First-principles data

PtRhZn in Cm, monoclinic was studied in DFT (r2SCAN), where its electrons per atom (filled shells, Rh 4d) equals 8.4, its band centre from the Fermi level (filled shells, Rh 4d) equals -2.51 eV, its electrons per atom (filled shells, Pt 5d) equals 9.1, its band centre from the Fermi level (filled shells, Pt 5d) equals -3.52 eV, its electrons per atom (filled shells, Zn 3d) equals 10 and its band centre from the Fermi level (filled shells, Zn 3d) equals -7.32 eV.
Within DFT (r2SCAN), AgF8Hg2Y in I422, tetragonal is found to have an electrons per atom (filled shells, F 2p) of 5.7 and a band centre from the valence band top (filled shells, F 2p) of -4.01 eV.
Fe2Li4O16Ti3V3 in P1, triclinic was studied in r²SCAN+U, where its electrons per atom (filled shells, O 2p) equals 5.0 and its band centre from the valence band top (filled shells, O 2p) equals -4.17 eV.
Bi2Te6Tl3Y in C2/m, monoclinic was studied in r²SCAN+rVV10, where its electrons per atom (filled shells, Bi 6p) equals 2.5, its electrons per atom (filled shells, Te 5s) equals 1.8, its band centre from the valence band top (filled shells, Te 5s) equals -10.84 eV, its electrons per atom (filled shells, Te 5p) equals 4.4 and its band centre from the valence band top (filled shells, Te 5p) equals -2.29 eV.
Within DFT (r2SCAN), Ni12P7Y2 in P-6, hexagonal is found to have an electrons per atom (filled shells, Y 4d) of 2.5, a band centre from the Fermi level (filled shells, Y 4d) of -3.58 eV, an electrons per atom (filled shells, Ni 3d) of 8.8, a band centre from the Fermi level (filled shells, Ni 3d) of -2.46 eV, an electrons per atom (filled shells, P 3p) of 3.8 and a band centre from the Fermi level (filled shells, P 3p) of -5.38 eV.
Ba2GaPtRh in P4/nmm, tetragonal was studied in DFT (r2SCAN), where its electrons per atom (filled shells, Ba 5p) equals 6.0, its band centre from the Fermi level (filled shells, Ba 5p) equals -13.68 eV, its electrons per atom (filled shells, Rh 4d) equals 8.5, its band centre from the Fermi level (filled shells, Rh 4d) equals -2.28 eV, its electrons per atom (filled shells, Pt 5d) equals 9.6 and its band centre from the Fermi level (filled shells, Pt 5d) equals -2.52 eV.
Within r²SCAN+rVV10, Fr2AmBr4 in I4/mmm is found to have an electrons per atom (filled shells, Am 6d) of 1.3, an electrons per atom (filled shells, Am 5f) of 7.0, a band centre from the valence band top (filled shells, Am 5f) of -0.25 eV, an electrons per atom (filled shells, Br 4p) of 5.5 and a band centre from the valence band top (filled shells, Br 4p) of -4.54 eV.
Within r²SCAN+rVV10, La2SeS2 in Cmc21 is found to have an electrons per atom (filled shells, La 5d) of 1.8, an electrons per atom (filled shells, La 4f) of 0.2, a band centre from the valence band top (filled shells, La 4f) of -1.60 eV, an electrons per atom (filled shells, Se 4p) of 4.6, a band centre from the valence band top (filled shells, Se 4p) of -1.56 eV and an electrons per atom (filled shells, S 3p) of 4.7.